Computed values

| formula | space group | method | 44 component of the elastic stiffness tensor in Voigt notation [GPa] | 55 component of the elastic stiffness tensor in Voigt notation [GPa] | 66 component of the elastic stiffness tensor in Voigt notation [GPa] |
|---|---|---|---|---|---|
| Sr₂RuO₅ | Pnma | r2SCAN | 50.4 | 50.9 | 39.9 |